Simulation summary

At the DFT (r2SCAN) level, orthorhombic Dy2 O5 Ti1 (Pnma) shows an average Bader volume of Dy of 13.4 Å³, an average Bader volume of Ti of 7.6 Å³ and an average Bader volume of O of 14.5 Å³.